Calculated properties

r2SCAN with HSE06 band edges predicts that F at the O position in La2Si2O7 (No. 12) (4i site at (0.36, 0, 0.71), under the growth conditions most favorable for the defect) (remark: further charges may be stable) has an E_form at the VBM (q = +1) of -2.69 eV.
PBEsol predicts that D022 Pd3Nb (biaxial ε_∥ = -1.2%, (001) plane) has a power reflection coefficient at 589 nm of 54.75 %, a refractive index at 589 nm of 4.903, a 589 nm extinction coefficient of 2.915, a refractive index at 193 nm of 0.937 and a 193 nm extinction coefficient of 2.285.
r2SCAN gives Al35FeAs36 (No. 164) (NM calculation) a mean atomic volume of 18 Å^3/atom.
HSE06 predicts that RhAgCs2Br6 (No. 225) has a theoretical smallest direct band-gap energy E_g,dir of 1.69 eV, a theoretical E_g (with SOC) of 1.40 eV and a theoretical smallest direct gap including spin–orbit coupling (SOC) of 1.56 eV.
r2SCAN gives CuNiLa3 (No. 12) a magnetic polarization J of 0.068 T and a spin polarization ratio at the Fermi level of 17 %.
r2SCAN with HSE06 band edges gives Bi at the Zn position in GaInZnO4 (No. 160) (remark: further charges may be stable) a full width at half maximum of the emission band at 300 K for electron capture at charge +2 of 0.54 eV.
r2SCAN predicts that Zn2Cu2Ba3P4 (No. 164) has a partial DOS of Ba 5d states at E_F per eV and Ba atom of 0.13, a partial DOS of Cu 3d states at E_F per eV and Cu atom of 0.028, a partial DOS of Zn 3d states at E_F per eV and Zn atom of 0.001 and a partial DOS of P 3p states at E_F per eV and P atom of 0.038.
r2SCAN predicts that Pd2LaSr (No. 11) has a minimum Pd–Pd interatomic distance of 2.92 angstrom, a La–Pd nearest-neighbor distance of 3.01 angstrom and a Sr–Pd nearest-neighbor distance of 3.25 angstrom.